At the r2SCAN level, AlGe2LaO7 (P2_1/c, monoclinic) shows a hole mass (along a) of 1.5 m_e, a hole mass (along b) of 3.3 m_e and a hole mass (normal to the ab plane) of 30 m_e.
At the r2SCAN level, DyAl (Pbcm) shows a states at the Fermi level per eV per atom of its element (Dy 5d) of 0.76 and a states at the Fermi level per eV per atom of its element (Al 3p) of 0.22.
At the HSE06 level, a (001)-oriented surface of Cu3O11V2 (C2/m, monoclinic) (top layer half a plane of O, then O, 3 Cu, O, O, 2 O, V and O, from the bulk band edges) shows a surface ionization energy of 7.46 eV.
At the r2SCAN level, Ca2O6SbSr (R-3, rhombohedral) shows a nearest neighbours (Sb–O) of 1.99 Å, a nearest neighbours (Ca–O) of 2.31 Å and a nearest neighbours (Sr–O) of 2.48 Å.
According to PBEsol + SOC, C3Ta4 (R3m, rhombohedral) has a plasma energy of 2.0 eV, a root mean square Fermi speed of 0.30 ×10⁶ m/s, a coupling weighted logarithmic mean phonon energy of 24 meV, a coupling weighted root mean square phonon energy of 43 meV, a lambda times mean square phonon energy of 430 meV² and a phonon energy below which half of lambda lies of 19 meV.
According to r2SCAN, h-lithium borohydride has a field gradient Vzz (Li) of 0.123 ×10²¹ V/m², a field gradient's asymmetry (Li) of 0.00, a quadrupole coupling size (Li) of 0.119 MHz, a highest NQR line (Li) of 0.060 MHz, a field gradient Vzz (B) of 0.152 ×10²¹ V/m² and a field gradient's asymmetry (B) of 0.00.
At the HSE06 level, blue vitriol (CuSO4·5H2O) shows an electronic permittivity of 2.36, a refractive index of 1.54, a birefringence of 0.033, a reflectance below the gap of 0.045 and an electronic polarisability of 12.9 Å³ per formula unit. In experiments on it, the refractive index is 1.514 (triclinic, single value listed) and the size of the birefringence is 0.029 (chalcanthite, single crystal, at 589 nm).
According to r2SCAN + SOC, Tl3OF (P21/m) has a valence spin splitting of 0.00 meV, a valence spin splitting coefficient α of 0.00 eV Å, a conduction spin splitting of 0.00 meV and a conduction spin splitting coefficient α of 0.00 eV Å.
According to r2SCAN, CP2Sc5 (Pbam, orthorhombic) has a field gradient Vzz (C) of 1.87 ×10²¹ V/m², a field gradient's asymmetry (C) of 0.40, a field gradient Vzz (P) of -2.79 ×10²¹ V/m² and a field gradient's asymmetry (P) of 0.84.
At the r2SCAN+rVV10 level, Cl5K4Tl (Immm, orthorhombic) shows a hole mass (along b) of 0.34 m_e and a hole mass (along a) of 19 m_e.
According to r2SCAN, AuRh2Zr (P4/mmm, tetragonal) has an electrons per atom (filled shells, Zr 4d) of 2.9, a band centre from the Fermi level (filled shells, Zr 4d) of -2.99 eV, an electrons per atom (filled shells, Rh 4d) of 8.4, a band centre from the Fermi level (filled shells, Rh 4d) of -2.28 eV, an electrons per atom (filled shells, Au 5d) of 9.5 and a band centre from the Fermi level (filled shells, Au 5d) of -5.13 eV.
According to r2SCAN+rVV10 with HSE06 band edges, a mercury-on-cadmium antisite defect (Hg_Cd) in Cd2HgMgS4 (I-42m, tetragonal) (growth conditions giving the lowest defect formation energy) has a formation energy with Fermi level at valence band top (charge +2) of 0.27 eV, a formation energy with Fermi level at valence band top (charge +1) of 0.46 eV and a formation energy with Fermi level at valence band top (charge 0) of 0.10 eV.
According to r2SCAN + SOC, positive charge carriers (holes) in microcline (AlKO8Si3) (remark: The holes are so heavy that they may hop rather than move in bands, which the calculation assumes) has a Seebeck coefficient at 900 K (doping 1e+18 per cm³) of 795 μV/K, a Seebeck coefficient at 900 K (doping 1e+19 per cm³) of 596 μV/K, a Seebeck coefficient at 900 K (doping 1e+20 per cm³) of 398 μV/K and a Seebeck coefficient at 900 K (doping 1e+21 per cm³) of 198 μV/K.
According to r2SCAN, the (10-12) surface of AlTi4N3 (P63/mmc) has a surface energy of 2.16 J/m².
According to r2SCAN+rVV10, ClPo2Tl5 (I4/mcm, tetragonal) has an energy above hull of 0.0 meV/atom, a cohesive energy of 2.73 eV/atom, a density of 9.28 g/cm³ and a formation energy with spin-orbit coupling of -0.410 eV/atom.
According to HSE06, a 2D slab of MoO11Ta2W (R3m, rhombohedral) (1 layer thick) (remark: doubtful) has a surface ionization energy of 10.05 eV.